[r2SCAN] CrB-type AlHf (remark: metallic, and in good metals electrons carry most of the heat): electronic thermal conductivity by Wiedemann Franz at 300 K = 29 W/(m K), bulk over shear modulus = 1.52, longitudinal sound speed = 5.07 km/s, transverse sound speed = 3.00 km/s, mean sound speed = 3.32 km/s, Debye temperature = 372 K, minimum lattice thermal conductivity = 0.87 W/(m K)
[r2SCAN] BaNb7O9 [P4/mmm] (remark: metallic, and in good metals electrons carry most of the heat): electronic thermal conductivity by Wiedemann Franz at 300 K = 20 W/(m K), bulk over shear modulus = 1.65, longitudinal sound speed = 7.45 km/s, transverse sound speed = 4.32 km/s, mean sound speed = 4.79 km/s, Debye temperature = 608 K, minimum lattice thermal conductivity = 1.6 W/(m K)
[r2SCAN] epsilon-NiIn [P6/mmm] (remark: metallic, and in good metals electrons carry most of the heat): electronic thermal conductivity by Wiedemann Franz at 300 K = 89 W/(m K), bulk over shear modulus = 2.01, longitudinal sound speed = 4.81 km/s, transverse sound speed = 2.63 km/s, mean sound speed = 2.93 km/s, Debye temperature = 339 K, minimum lattice thermal conductivity = 0.85 W/(m K)
[r2SCAN+rVV10] Cu₂GeTe₃ (copper germanium telluride) [Imm2], temperature: 300 K (remark: metallic, and in good metals electrons carry most of the heat; the lattice part leaves out scattering by electrons, so may be too high): electronic thermal conductivity by Wiedemann Franz at 300 K (PBEsol + spin-orbit coupling) = 9.8 W/(m K), lattice thermal conductivity = 9.8 W/(m K), isotopically pure lattice thermal conductivity = 10 W/(m K), lattice thermal conductivity in 100 nm grains = 4.8 W/(m K), lattice thermal diffusivity = 6.5 mm²/s, isochoric heat capacity = 1.51 MJ/(m³ K), heat capacity weighted anharmonic linewidth percent of frequency = 1.2 [experiment: Cu2GeTe3 (phase not stated): thermal conductivity = 13 W/(m K) (polycrystal, 298 K)]
[r2SCAN] Sr3Mg4Ge4 [Immm] (remark: metallic, and in good metals electrons carry most of the heat): electronic thermal conductivity by Wiedemann Franz at 300 K (PBEsol) = 7.0 W/(m K), bulk over shear modulus = 1.21, longitudinal sound speed = 5.01 km/s, transverse sound speed = 3.15 km/s, mean sound speed = 3.46 km/s, Debye temperature = 356 K, minimum lattice thermal conductivity = 0.75 W/(m K)
[r2SCAN] FeB-type TiSi [Pnma] (remark: metallic, and in good metals electrons carry most of the heat): electronic thermal conductivity by Wiedemann Franz at 300 K = 35 W/(m K), bulk over shear modulus = 1.46, longitudinal sound speed = 8.33 km/s, transverse sound speed = 4.98 km/s, mean sound speed = 5.51 km/s, Debye temperature = 669 K, minimum lattice thermal conductivity = 1.7 W/(m K)
[r2SCAN] Mo₇Ti [P4/mmm] (remark: metallic, and in good metals electrons carry most of the heat): electronic thermal conductivity by Wiedemann Franz at 300 K = 110 W/(m K), bulk over shear modulus = 2.31, longitudinal sound speed = 6.44 km/s, transverse sound speed = 3.37 km/s, mean sound speed = 3.77 km/s, Debye temperature = 449 K, minimum lattice thermal conductivity = 1.2 W/(m K)
[r2SCAN] Hf2Pd [I4/mmm] (remark: metallic, and in good metals electrons carry most of the heat): electronic thermal conductivity by Wiedemann Franz at 300 K = 43 W/(m K), bulk over shear modulus = 2.50, longitudinal sound speed = 4.07 km/s, transverse sound speed = 2.08 km/s, mean sound speed = 2.33 km/s, Debye temperature = 258 K, minimum lattice thermal conductivity = 0.64 W/(m K)
[r2SCAN] Cu₂Ge₄VZr [P4mm] (remark: metallic, and in good metals electrons carry most of the heat): electronic thermal conductivity by Wiedemann Franz at 300 K = 22 W/(m K), bulk over shear modulus = 1.60, longitudinal sound speed = 5.65 km/s, transverse sound speed = 3.29 km/s, mean sound speed = 3.65 km/s, Debye temperature = 439 K, minimum lattice thermal conductivity = 1.1 W/(m K)
[r2SCAN] Al₄Nb₂Y [I4/mmm] (remark: metallic, and in good metals electrons carry most of the heat): electronic thermal conductivity by Wiedemann Franz at 300 K = 29 W/(m K), bulk over shear modulus = 1.46, longitudinal sound speed = 6.84 km/s, transverse sound speed = 4.09 km/s, mean sound speed = 4.53 km/s, Debye temperature = 510 K, minimum lattice thermal conductivity = 1.2 W/(m K)